First-principles data

Within r²SCAN, the Ca(Hf)–V(O) complex in baddeleyite-type HfO2 (remark: at or just beyond a band edge in HSE06) is found to have a transition level above valence band (-2/-3) of 4.87 eV.